r²SCAN predicts that CrFeMn2O6 (R3, no. 146) has a unit cell volume (hexagonal axes) of 295.5 Å³ and a number of atoms in the cell of 30.

GGA-PBE gives B2 AuLu a unit cell volume (2 atoms) of 43.83 Å³.

SCAN predicts that SnCaSe2 (P4/mmm, no. 123) has a unit cell volume (4 atoms) of 106.4 Å³.

r²SCAN predicts that Sr3Ni8B8 (C2/m) has a unit cell volume of 597.4 Å³ and a number of formula units Z of 2.

GGA-PBEsol predicts that MgCdS2 (R3m, no. 160) has a unit cell volume (hexagonal axes, 12 atoms) of 283.8 Å³ and a volume per atom of 23.65 Å³.

r2SCAN+D3(BJ) gives C7H5P (Pc, no. 7) a unit cell volume (26 atoms) of 309.3 Å³ and a volume per atom of 11.90 Å³.

GGA-PBEsol predicts that NiCoB2 (P2_1/m, no. 11) has a unit cell volume of 61.66 Å³, a number of atoms in the cell of 8 and a volume per atom of 7.707 Å³.

vdW-DF3-opt1 predicts that Cd4MgS3Te2 (I-4m2, no. 119) has a unit cell volume of 567.4 Å³, a number of atoms in the cell of 20 and a volume per atom of 28.37 Å³.

r2SCAN+rVV10 predicts that Rb2USnS4 (P2/m) has a unit cell volume (8 atoms) of 226.7 Å³.

r²SCAN gives InCa3O (Pm-3m, no. 221) a unit cell volume of 115.0 Å³ and a number of formula units Z of 1.

LDA predicts that Mg3Cu3Bi4 (P-43m) has a unit cell volume of 258.4 Å³ and a number of atoms in the cell of 10.

SCAN predicts that Cd2Mg2RbKCs2Sb4 (Fmm2, no. 42) has a unit cell volume of 1684 Å³ and a number of atoms in the cell of 48.